Computed values

With the study of adsorption in HSE06 (starting from r2SCAN's structures), we obtain for a (112)-oriented surface of Ni$_2$P$_2$Th (P4/nmm) an adsorption energy E$_{ads}$ of COOH calculated with the HSE06 hybrid functional of -1.95 eV, an E$_{ads}$(COOH) − E$_{ads}$(HCOO) (HSE06) of 0.876 eV and an adsorption energy E$_{ads}$ of HCOO calculated with the HSE06 hybrid functional of -2.82 eV.